DFT results

crystal	space group	theory	volume of the unit cell [Å³]	number of atoms in the cell
Ta2NbRu	P4/mmm	rev-vdW-DF2	66.37	4